Computed values

Task: estimate the r²SCAN result for Cs₂F₄KRb (P2/m).
Answer: main component Vzz of the EFG tensor at Rb 3.54 ×10²¹ V/m², (Vxx − Vyy)/Vzz at the Rb site 0.38, magnitude of CQ(Rb) 11.4 MHz, maximum rubidium nuclear quadrupole resonance (NQR) frequency 5.85 MHz, main component Vzz of the EFG tensor at K 1.11 ×10²¹ V/m² and (Vxx − Vyy)/Vzz at the K site 0.26